ordered ZnS0.5Te0.5 (P-4m2, #115), -1.5% equibiaxial strain in (001) by LAK → volume 24.6 A^3/atom